First-principles data

ZrTi₂S₆ (C2/m) / r2SCAN+rVV10 / computed band gap Eg: 0.47 eV
BaCdS₂ (Pnma) / HSEsol / computed band gap Eg: 2.80 eV